- AlLi3Te3 (space group No. 20), Li monovacancy (V_Li): the study of a defect (r2SCAN+rVV10, against HSE06's band edges, with one trapped carrier's self-interaction removed) ΔEf of the defect at midgap under optimal growth conditions for its formation -0.33 eV